Computed values

copper niobium sulfide CuNbS3 [Pnma, #62], europium-on-copper substitution by r2SCAN with HSE06 band edges (remark: further charges may be stable) -> no. of unpaired electrons for defect charge +1 7